First-principles data

When Y6C3SeS2 in C2/m is calculated with r²SCAN, the elastic stiffness constant C46 is -4.1 GPa.